Calculated properties

formula & space group & theory & Zr-4d N(E_F) per eV per Zr atom & Ti-3d N(E_F) per eV per Ti atom & Au-5d N(E_F) per eV per Au atom \\
\hline
ZrTi2Au & Ama2 & DFT (r2SCAN) & 0.72 & 0.83 & 0.092 \\